DFT results

Q: What does r2SCAN+rVV10 give for Cl6InSb (P3, No. 143)?
A: The unit cell volume (Z = 1) is 224.5 Å³.

Q: What does SevenNet-0+D3(BJ) (machine-learned potential) give for Cd2HgS2Se (Imm2, No. 44)?
A: The unit cell volume (12 atoms) is 319.7 Å³.

Task: estimate the DFT (r2SCAN) result for ordered ZrNbSn0.75Ge0.25 (Amm2, No. 38).
Answer: volume of the conventional unit cell 495.1 Å³, number of atoms in the cell 24 and volume per atom 20.63 Å³

Task: estimate the DFT (r2SCAN) result for KO2Tl (P6_3/mmc, No. 194).
Answer: unit cell volume (Z = 2) 125.7 Å³

Task: estimate the HSEsol result for PtSc6Se2 (P-62m, No. 189).
Answer: unit cell volume 176.6 Å³ and number of formula units Z 1

Task: estimate the PBE+U result for Na2MnNiF6 (R-3).
Answer: unit cell volume (hexagonal axes) 386.1 Å³ and number of formula units Z 3

Q: What does r2SCAN+U give for CuFeLaO6Zn (Pc, No. 7)?
A: The cell volume V is 222.6 Å³ and the number of atoms in the cell is 20.

Q: What does r2SCAN+rVV10 give for NNiTi3 (I4/mcm, No. 140)?
A: The unit-cell volume (Z = 4) is 257.4 Å³.

Q: What does MACE-MPA-0 (machine-learned potential) give for ordered AlP0.25As0.25Sb0.5 (Cm, No. 8)?
A: The volume of the conventional unit cell (16 atoms) is 407.4 Å³.

Task: estimate the DFT (r2SCAN) result for C2Cl2O4Pb2 (C2/m, No. 12).
Answer: unit cell volume (Z = 2) 330.2 Å³ and volume per atom 16.51 Å³

Q: What does SevenNet-0 (machine-learned potential) give for CuHfInPd (F-43m, No. 216)?
A: The volume of the unit cell (Z = 4) is 276.1 Å³.

Task: estimate the PET-OMat-S (machine-learned potential) result for Ag2RuZr (P4/mmm, No. 123).
Answer: unit cell volume (4 atoms) 68.78 Å³ and volume per atom 17.19 Å³